r²SCAN + spin-orbit coupling run on Cu2HgGeSeS3 (Cm) (remark: The undoped crystal's own electrons and holes change the coefficient by 10 μV/K or more up to 10¹⁸ per cm³ at 300 K, up to 10¹⁹ at 600 K and up to 10²⁰ at 900 K, and the second set's often at heavier doping and lower temperature too. Those values, of which some even have their sign reversed, hang on the gap, and on giving electrons and holes the same relaxation time. r2SCAN usually makes a gap too narrow. HSE06 gives these bands a gap of 0.95 eV) finished: largest principal value of the undoped σ/τ tensor at 300 K = 0.027 ×10¹⁸ per Ω m s, largest principal value of the undoped σ/τ tensor at 600 K = 0.54 ×10¹⁸ per Ω m s, largest principal value of the undoped σ/τ tensor at 900 K = 1.7 ×10¹⁸ per Ω m s, relaxation-time-normalized conductivity at 300 K (undoped, second-highest principal value) = 0.021 ×10¹⁸ per Ω m s, relaxation-time-normalized conductivity at 600 K (undoped, second-highest principal value) = 0.46 ×10¹⁸ per Ω m s, relaxation-time-normalized conductivity at 900 K (undoped, second-highest principal value) = 1.6 ×10¹⁸ per Ω m s
DD-RSH-CAM run on TiGeO₄ (#14), Al substituting for Ti (AlTi) (remark: further charges may be stable) finished: acceptor ionization energy (-1/0) = 1.05 eV, (-1/0) level's depth below the conduction band minimum = 3.18 eV
r²SCAN run on PtNb₆Ta (#38) finished: plasma energy = 4.92 eV, root-mean-square Fermi velocity = 5.32 ×10⁵ m/s, ρλ = 11.7 ×10⁻¹⁶ Ω m², minimum plasma frequency = 4.43 eV, ωp,max = 5.48 eV, ρλ product along the best axis = 9.82 ×10⁻¹⁶ Ω m²
r²SCAN run on InAu₈Mn₂ (#12) finished: minimum manganese–gold bond distance d_min = 2.80 Å, minimum gold–indium bond distance d_min = 2.91 Å
r²SCAN+rVV10 run on (SF₃)(BF₄) (trifluorosulfonium tetrafluoroborate) (#62) finished: me* (DOS) = 10 m_e, conduction-band effective DOS at 300 K = 8.1e+20 per cm³, gap to the next-higher conduction band = 0.00 eV, hole effective mass = 13 m_e, density of states effective mass of holes = 21 m_e, valence-band effective DOS at 300 K = 2.4e+21 per cm³
r²SCAN + spin-orbit coupling run on Cu2MoO4 (Fddd) finished: undoped a-axis Seebeck coefficient at 900 K = 70 uV/K, intrinsic Seebeck coefficient along the b axis at 900 K = 20 uV/K, intrinsic c-axis thermopower at 900 K = 895 uV/K
r²SCAN run on Rh₃Sr₃P₂ (#62) finished: minimum rhodium–phosphorus bond distance d_min = 2.37 Å, minimum strontium–rhodium bond distance d_min = 2.76 Å
r²SCAN run on AuPdO₂ (#12) finished: 4d-projected electron count per Pd site in the occupied bands = 8.3, occupied Pd 4d band centre relative to EF = -3.48 eV, 5d-projected electron count per Au site in the occupied bands = 9.4, occupied Au 5d band centre relative to EF = -3.45 eV, 2p-projected electron count per O site in the occupied bands = 4.9, occupied O 2p band centre relative to EF = -5.11 eV
HSE run on clinosafflorite (cobalt diarsenide) finished: computed direct band gap = 0.40 eV, computed band gap with SOC = 0.27 eV, computed SOC-corrected minimum direct gap = 0.40 eV [expt.: band gap 0.35 eV (thermal gap, approximate)]
PET-OMat-S (machine-learned potential) run on HfNbSi (Ima2) (remark: without LO-TO splitting) finished: ω_max(Γ) = 367 cm^-1
r²SCAN+D3 run on amorphous Se₂₆.₉Si₁₆Te₅₇.₁ (remark: a learned potential made the glass) finished: energy of formation per atom = -0.065 eV per atom
r²SCAN+rVV10 run on C₉H₁₀N₂O₅ (#2) finished: bulk modulus K = 16 GPa
r²SCAN run on Ba(IO₃)₂·H₂O (#15) finished: electron effective mass m* = 1.10 m_e
r²SCAN run on HfCuNaS₃ (#63) finished: shear modulus G = 20 GPa, elastic modulus (E) = 53 GPa
r²SCAN run on Hg₂TlCsS₄ (#23), (010) face finished: γ_surf = 0.1 J/m²
r²SCAN run on Pb2SnSTe2 (I4/mmm) finished: cell volume per atom = 32 A^3/atom
GGA-PBEsol run on Ag₂HgBr₄ (silver tetrabromomercurate) (#121) finished: cell volume per atom = 31 A^3/atom
HSE run on C₉H₁₅N₃O (#2) finished: computed bandgap energy = 4.8 eV
r²SCAN shifted to the HSE06 gap + spin-orbit coupling run on CaKCsI₄ (#107) finished: zero-frequency electronic refractive index = 1.77, high-frequency dielectric constant ε∞ = 3.13, n(589 nm) = 1.81, static electronic birefringence = 0.009, double refraction for 589 nm light = 0.009, Abbe number = 24
r²SCAN+rVV10 with HSE06 band edges run on tetragonal Ba₂TiSi₂O₈ (100) on cubic BN (111)B finished: Ev(film) - Ev(substrate) = -3.49 eV, Ec(film) - Ec(substrate) = -3.42 eV
r²SCAN+rVV10 run on CuC₂O₂N₂H₁₀Cl₂ (#2) finished: valence-band separation Ev1 − Ev2 within the VBM spin channel = 0.02 eV
r²SCAN run on Sm3InS6 (Pnnm) finished: mass density = 5.60 g/cm^3, energy relative to competing phases = 20 meV/atom
r²SCAN and r²SCAN+rVV10 run on Sr4SbAsO (I4mm) finished: static εr = 18
HSE run on HgPb₆S₆Se (#160) finished: formation energy = -0.4 eV per atom
r²SCAN run on Ir₃MnNp₂ (#166) finished: ħω_p (intraband, unscreened) = 3.56 eV, lowest principal unscreened plasma frequency = 3.43 eV, lowest plasmon energy = 14.51 eV, plasmonic quality factor −ε1/ε2 at 633 nm = 0.13, solar-weighted absorptance of an optically thick sample = 39 %, fraction of daylight transmitted by a 10-nm-thick film = 18 %
r²SCAN run on SnGaMgSc (#47) finished: DOS at the Fermi level = 0.40 per eV per atom
r²SCAN run on ZrFeNiAl (F-43m) finished: minimum iron–aluminum bond distance d_min = 2.64 Å, minimum zirconium–iron bond distance d_min = 2.64 Å, minimum zirconium–nickel bond distance d_min = 2.64 Å
HSE06 + spin-orbit coupling run on LaP7 (P21/c), electrons finished: Seebeck coefficient α for a doping density of 1e+18/cm³ at 900 K = -669 uV/K, Seebeck coefficient α for a doping density of 1e+19/cm³ at 900 K = -473 uV/K, Seebeck coefficient α for a doping density of 1e+20/cm³ at 900 K = -277 uV/K, Seebeck coefficient α for a doping density of 1e+21/cm³ at 900 K = -97 uV/K
HSE06 + spin-orbit coupling run on Ba3SrMo4O16 (P1), electrons finished: Seebeck coefficient α for a doping density of 1e+18/cm³ at 900 K = -789 uV/K, Seebeck coefficient α for a doping density of 1e+19/cm³ at 900 K = -591 uV/K, Seebeck coefficient α for a doping density of 1e+20/cm³ at 900 K = -393 uV/K, Seebeck coefficient α for a doping density of 1e+21/cm³ at 900 K = -202 uV/K
r²SCAN run on CuUAsN (#129) finished: reflectivity for light of wavelength 450 nm = 42 %, reflectivity for light of wavelength 550 nm = 50 %, reflectivity for light of wavelength 633 nm = 56 %, reflectivity for light of wavelength 650 nm = 55 %
r²SCAN+rVV10 run on FeRbTe₂ (#15) finished: abs(m_spin) on Fe (SOC) = 3.32 μB
r²SCAN run on Ba₃Sb₂P (#189) finished: powder d_eff = 12.2 pm/V, max. d_SHG (all polarizations parallel) = 17.7 pm/V, Miller δ = 0.032 pm/V